Formula  Space group  Functional  Result
C6Cl2N2S4  P21/c  r2SCAN+D3(BJ)  unit cell volume (28 atoms) 466.0 Å³
CaTa2O4  Pmc21  DFT (r2SCAN)  unit cell volume (Z = 2) 175.4 Å³
PdCu2  C2/m  r2SCAN+D3(BJ)-ATM  unit cell volume (12 atoms) 151.1 Å³; volume per atom 12.59 Å³
Ta5Pd  Cmmm  DFT-PBEsol  unit cell volume (12 atoms) 204.8 Å³
CaCeCoO4  Aem2  MACE-MPA-0 (machine-learned potential)  unit cell volume 363.5 Å³; number of formula units Z 4; volume per atom 12.98 Å³
RbSnBi  P63mc  DFT (LDA)  unit cell volume 227.5 Å³; number of formula units Z 2
ScAlN2  Cm  DFT-PBEsol  unit cell volume 98.62 Å³; number of formula units Z 2; volume per atom 12.33 Å³
K2CuV2O8  P4bm  r2SCAN+U  unit cell volume 414.7 Å³; number of atoms in the cell 26